DFT results

LaAl3Ge in I4mm
functional: PBE
total spin moment: 0.00 μB per formula unit

Pb2ZrO6 in Pbcn
functional: r2SCAN
total spin moment: 0.00 μB per formula unit

PtFe in R-3m
functional: optB86b-vdW
remark: not the ground state
total spin moment: 0.00 μB per formula unit

FeMn2CoAl2 in I4/mmm
functional: r2SCAN+rVV10
remark: another spin order may be lower
total spin moment: 10.54 μB per formula unit

monoclinic Cr3Se4 in C2/m
functional: r2SCAN
total spin moment: 10.00 μB per formula unit

Li2WMo3N6 in P63/mcm
functional: r2SCAN
remark: the magnetic order is undecided
total spin moment: 0.00 μB per formula unit

GaTi2SiN5 in I41/amd
functional: r2SCAN
total spin moment: 0.00 μB per formula unit

CaDyTaWN4 in Pmma
functional: r2SCAN
remark: 4f moments left out
total spin moment: 0.00 μB per formula unit

AgRuF8 in P4/nmm
functional: PBE
total spin moment: 2.21 μB per formula unit

O3-NaScO2 in R-3m
functional: HSE06
total spin moment: 0.00 μB per formula unit

Ir2CoNi in C2/m
functional: LDA
total spin moment: 2.05 μB per formula unit

NiMn2SbO6 in P1
functional: r2SCAN+rVV10
total spin moment: 7.0 μB per formula unit

CsCrAs2S7 in C2
functional: LDA
remark: not the ground state
total spin moment: 3.00 μB per formula unit

Zn3Ga2Se6 in R3
functional: HSE06
total spin moment: 0.00 μB per formula unit

UCd in P4/mmm
functional: HSE06
remark: doubtful: it relaxed to a cell whose proportions differ from the given one's by over 8%; another spin order may be lower
total spin moment: 3.15 μB per formula unit

Dy2NiPtO6 in P21/c
functional: r2SCAN+U
remark: 4f moments left out
total spin moment: 2.0 μB per formula unit

SrPd2Ge2 in I4/mmm
functional: r2SCAN+rVV10
total spin moment: 0.00 μB per formula unit

Pm2Ti2O7 in P21
functional: r2SCAN
remark: 4f moments left out
total spin moment: 0.00 μB per formula unit

PdCrO4 in Cmcm
functional: r2SCAN
total spin moment: 0.00 μB per formula unit

Tb3PS2 in Immm
functional: PBEsol
remark: 4f moments left out
total spin moment: 0.00 μB per formula unit

AsTeSe2 in P1
functional: optB86b-vdW
total spin moment: 0.00 μB per formula unit

Cr3Rh4Ga in I4/mmm
functional: r2SCAN
total spin moment: 0.00 μB per formula unit

SrAlOsO6 in P312
functional: r2SCAN
total spin moment: 0.00 μB per formula unit

Mo2Ge2C in P63/mmc
functional: r2SCAN
total spin moment: 0.00 μB per formula unit

CoOsS4 in P21/c
functional: r2SCAN
total spin moment: 1.00 μB per formula unit

Mn6WCr in Amm2
functional: r2SCAN
remark: doubtful; another spin order may be lower
total spin moment: 3.78 μB per formula unit

Cs3Co4O8 in P2
functional: r2SCAN+U
total spin moment: 1.00 μB per formula unit

CaZnS2 in P63mc
functional: r2SCAN
total spin moment: 0.00 μB per formula unit

potassium oxide in P-62m
functional: r2SCAN
total spin moment: 0.00 μB per formula unit

SrSn2O5 in Cmcm
functional: HSE06
total spin moment: 0.00 μB per formula unit

BaPd2Ge in Pmmn
functional: r2SCAN+rVV10
total spin moment: 0.00 μB per formula unit

NbVPt14 in Imm2
functional: r2SCAN
remark: another spin order may be lower
total spin moment: 1.16 μB per formula unit